Compound	Space group	System	Functional	Remark	Result
Ag₂Al₂TeS₃	No. 5	electron transport	r²SCAN + spin-orbit coupling	-	thermopower at 900 K for a doping level of 1e+18 cm⁻³ -454 μV/K; thermopower at 900 K for a doping level of 1e+19 cm⁻³ -260 μV/K; thermopower at 900 K for a doping level of 1e+20 cm⁻³ -102 μV/K
SrP₂	No. 14	hole transport	HSE06 + spin-orbit coupling	-	thermopower at 900 K for a doping level of 1e+18 cm⁻³ 674 μV/K; thermopower at 900 K for a doping level of 1e+19 cm⁻³ 477 μV/K; thermopower at 900 K for a doping level of 1e+20 cm⁻³ 283 μV/K; thermopower at 900 K for a doping level of 1e+21 cm⁻³ 124 μV/K
Ba₅BiSbO₂	No. 123	electron transport	HSE06 + spin-orbit coupling	-	thermopower at 900 K for a doping level of 1e+18 cm⁻³ -225 μV/K; thermopower at 900 K for a doping level of 1e+19 cm⁻³ -285 μV/K; thermopower at 900 K for a doping level of 1e+20 cm⁻³ -128 μV/K
YAgSi	No. 189	hole transport	r²SCAN + spin-orbit coupling	The undoped crystal's own electrons and holes change the coefficient by 10 μV/K or more up to 10²⁰ per cm³ at 300 K, up to 10²¹ at 600 K and up to 10²¹ at 900 K, and the second set's often at heavier doping and lower temperature too. Those values, of which some even have their sign reversed, hang on the overlap, and on giving electrons and holes the same relaxation time. r2SCAN can close a real gap. HSE06 gives these bands no gap	thermopower at 900 K for a doping level of 1e+18 cm⁻³ -5 μV/K; thermopower at 900 K for a doping level of 1e+19 cm⁻³ -5 μV/K; thermopower at 900 K for a doping level of 1e+20 cm⁻³ 2 μV/K; thermopower at 900 K for a doping level of 1e+21 cm⁻³ 57 μV/K
PtSiS	No. 29	electron transport	r²SCAN + spin-orbit coupling	-	thermopower at 900 K for a doping level of 1e+18 cm⁻³ -618 μV/K; thermopower at 900 K for a doping level of 1e+19 cm⁻³ -422 μV/K; thermopower at 900 K for a doping level of 1e+20 cm⁻³ -236 μV/K; thermopower at 900 K for a doping level of 1e+21 cm⁻³ -104 μV/K
Ag2HgSiS4	I-42m	holes	r²SCAN + spin-orbit coupling	The undoped crystal's own electrons and holes change the coefficient by 10 μV/K or more up to 10¹⁹ per cm³ at 900 K, and the second set's often at heavier doping and lower temperature too. Those values hang on the gap, and on giving electrons and holes the same relaxation time. r2SCAN usually makes a gap too narrow. HSE06 gives these bands a gap of 1.53 eV	thermopower at 900 K for a doping level of 1e+18 cm⁻³ 50 μV/K; thermopower at 900 K for a doping level of 1e+19 cm⁻³ 512 μV/K; thermopower at 900 K for a doping level of 1e+20 cm⁻³ 336 μV/K; thermopower at 900 K for a doping level of 1e+21 cm⁻³ 158 μV/K
Cs₃ZnCl₅	No. 140	electron transport	r²SCAN + spin-orbit coupling	-	thermopower at 900 K for a doping level of 1e+18 cm⁻³ -538 μV/K; thermopower at 900 K for a doping level of 1e+19 cm⁻³ -341 μV/K; thermopower at 900 K for a doping level of 1e+20 cm⁻³ -158 μV/K
RbVO₂(IO₃)₂	No. 2	hole transport	r²SCAN + spin-orbit coupling	The holes are so heavy that they may hop rather than move in bands, which the calculation assumes	thermopower at 900 K for a doping level of 1e+18 cm⁻³ 808 μV/K; thermopower at 900 K for a doping level of 1e+19 cm⁻³ 610 μV/K; thermopower at 900 K for a doping level of 1e+20 cm⁻³ 412 μV/K; thermopower at 900 K for a doping level of 1e+21 cm⁻³ 217 μV/K
AgHg₂AlSe₄	No. 121	hole transport	r²SCAN + spin-orbit coupling	The undoped crystal's own electrons and holes change the coefficient by 10 μV/K or more up to 10¹⁹ per cm³ at 600 K and up to 10²⁰ at 900 K, and the second set's often at heavier doping and lower temperature too. Those values, of which some even have their sign reversed, hang on the gap, and on giving electrons and holes the same relaxation time. r2SCAN usually makes a gap too narrow. HSE06 gives these bands a gap of 0.93 eV	thermopower at 900 K for a doping level of 1e+18 cm⁻³ -165 μV/K; thermopower at 900 K for a doping level of 1e+19 cm⁻³ 76 μV/K; thermopower at 900 K for a doping level of 1e+20 cm⁻³ 365 μV/K; thermopower at 900 K for a doping level of 1e+21 cm⁻³ 188 μV/K